Computed values

GGA-PBEsol predicts that Hf6N5 [C2/m] has a softest optical mode frequency at q = 0 (negative if unstable) of 125.5 1/cm.
r2SCAN meta-GGA gives ordered CoNiGe0.5Si0.5 [P4mm] (on the lattice of Pd2Ni2GeSi) (remark: doubtful: the cells may be in different spin or electronic states, so their differences needn't come from the stated change) a softest optical mode frequency at q = 0 (negative if unstable) of 96.12 1/cm.
r2SCAN meta-GGA predicts that IrRu5CrTi [Amm2] (at 8 GPa) has a softest optical mode frequency at q = 0 (negative if unstable) of 108.1 1/cm.
PET-OMat-S+D3(BJ) (machine-learned potential) gives XeC2O4F2 [C2/m] (at 0.5 GPa) a softest optical mode frequency at q = 0 (negative if unstable) of 66.50 1/cm.
optB88-vdW gives Pt3ZrB [Pm-3m] a softest optical mode frequency at q = 0 (negative if unstable) of -117.0 1/cm.
HSEsol gives Zn4SSeTe2 [Cm] a softest optical mode frequency at q = 0 (negative if unstable) of 50.66 1/cm.
PBEsol+SOC gives TaAu2 [P6/mmm] a softest optical mode frequency at q = 0 (negative if unstable) of 45.50 1/cm.
r2SCAN meta-GGA predicts that TiCd2O4 [C2/m] has a softest optical mode frequency at q = 0 (negative if unstable) of -138.1 1/cm, an ε_∞ (isotropic average) of 5.644 and a long-wavelength refractive index n_∞ averaged over polarisation directions of 2.376.
PET-OMat-S (machine-learned potential) gives ordered ZnGe0.5Si0.5N2 [I-42m] a softest optical mode frequency at q = 0 (negative if unstable) of 175.8 1/cm, a Tr(κ_L)/3 at 300 K of 45.03 W/(m·K), a κ_lat ⊥ c at 300 K of 47.07 W/(m·K), a κ_ph ∥ c at 300 K of 40.95 W/(m·K) and an orientation-averaged phonon thermal conductivity at 300 K for isotopically pure material of 50.52 W/(m·K).
HSE06 hybrid DFT predicts that W5Ta [Cmmm] (-3.6% uniaxial strain along [001], other dimensions held) has a softest optical mode frequency at q = 0 (negative if unstable) of 158.1 1/cm.
GGA-PBEsol gives Al6Pt [C2/m] a softest optical mode frequency at q = 0 (negative if unstable) of 79.42 1/cm, an electron-phonon coupling strength λ of 0.475 and an electron mean free path (EMFP) at 300 K of 11.20 nm.
GGA-PBEsol predicts that Rb2SeCl6 [Fm-3m] has a softest optical mode frequency at q = 0 (negative if unstable) of 36.41 1/cm, an ε_∞ (isotropic average) of 3.591, a long-wavelength refractive index n_∞ averaged over polarisation directions of 1.895 and a birefringence (n_e − n_o) of 0.000.
GGA-PBEsol gives In3AlSbN3 [Pmm2] a softest optical mode frequency at q = 0 (negative if unstable) of 68.43 1/cm.
r2SCAN meta-GGA gives diarsenic trioxide [P31c] (at 5 GPa) a softest optical mode frequency at q = 0 (negative if unstable) of 72.06 1/cm, an ε_∞ (isotropic average) of 4.761, a long-wavelength refractive index n_∞ averaged over polarisation directions of 2.182 and a birefringence (n_e − n_o) of 0.238. As measured, As2O3 (claudetite, P21/c) at ambient pressure has a size of the birefringence of 0.14 (greatest minus least index). As measured, As2O3 (phase not stated) at ambient pressure has a refractive index of 1.755 (at 589 nm, cation coordination 3, mean if anisotropic).
GGA-PBEsol gives CuCs2BrCl6 [I4/mmm] a softest optical mode frequency at q = 0 (negative if unstable) of 34.87 1/cm.
r2SCAN meta-GGA predicts that NbKTe2 [P-6m2] has a softest optical mode frequency at q = 0 (negative if unstable) of 91.15 1/cm, a Tr(κ_L)/3 at 300 K of 4.875 W/(m·K), a κ_lat ⊥ c at 300 K of 5.441 W/(m·K), a κ_ph ∥ c at 300 K of 3.742 W/(m·K) and an orientation-averaged phonon thermal conductivity at 300 K for isotopically pure material of 4.964 W/(m·K).
GFN1-xTB (tight binding) predicts that Sn2GeSi [C2] has a softest optical mode frequency at q = 0 (negative if unstable) of 21.53 1/cm.
MACE-MPA-0 (machine-learned potential) gives ordered Ge0.5Sn0.5S0.5Se0.5 [Cm] a softest optical mode frequency at q = 0 (negative if unstable) of 51.55 1/cm.
CHGNet 0.3.0 (machine-learned potential) gives VNbO5 [P21/m] a softest optical mode frequency at q = 0 (negative if unstable) of 10.65 1/cm.
r²SCAN+D3(BJ) gives 2H beta-gallium(II) selenide (+1% biaxial strain in the (10-10) plane) a softest optical mode frequency at q = 0 (negative if unstable) of 15.84 1/cm.
BEEF-vdW predicts that tellurantimony (antimony tritelluride) has a softest optical mode frequency at q = 0 (negative if unstable) of 43.25 1/cm.
MACE-MPA-0 (machine-learned potential) gives SnHgCuAgS4 [I-4] (+0.5% biaxial strain in the (100) plane) a softest optical mode frequency at q = 0 (negative if unstable) of 35.32 1/cm.
PET-OMat-S+D3(BJ) (machine-learned potential) gives Sn2ZrS4Se2 [Cm] a softest optical mode frequency at q = 0 (negative if unstable) of 40.54 1/cm.
r2SCAN meta-GGA predicts that Cu2BaO2 [I41/amd] has a softest optical mode frequency at q = 0 (negative if unstable) of 50.01 1/cm.